DFT results

[r2SCAN+U] Fe2F7 [Imma]: cell volume = 494.3 Å³, number of formula units Z = 4
[PET-MAD-S 1.6 (machine-learned potential)] Nb2V2CN3 [Cm]: unit cell volume = 159.3 Å³, number of atoms in the cell = 16